First-principles data

compound  space group  functional  remark  result
RuB$_{2}$ (110) with a Ni$_{3}$Sn$_{4}$ (100) overlayer  -  r²SCAN+rVV10  -  ideal work of separation (W$_{sep}$) 3.50 J m⁻²; minimum interfacial distance 1.98 Å; contact potential V$_{c}$ -1.14 eV
4H-SiC/amorphous Si$_{0.6}$Sr$_{0.4}$O$_{0.97}$N$_{0.42}$ interface  -  dielectric-dependent PBE0  a learned potential made the glass  computed band gap of the dielectric 5.826 eV
NpSe$_{4}$Br$_{6}$  P-1  r²SCAN+rVV10 shifted to the HSE06 gap  -  static refractive index n(0) 2.56; high-frequency dielectric constant ε$_{∞}$ 6.54; index of refraction at 589 nm 2.88; Δn(λ → ∞) 0.617; double refraction for 589 nm light 0.814; direct absorption onset at α = 1 μm⁻¹ 1.56 eV
Y-Mg-Au compound Y$_{3}$MgAu$_{2}$  P4/mmm  r2SCAN meta-GGA  -  modulus of elasticity in shear 26.7 GPa; elastic modulus 70.2 GPa; Poisson coefficient 0.32; density 7.70 g/cc; incompressibility K 60.7 GPa; universal anisotropy 0.99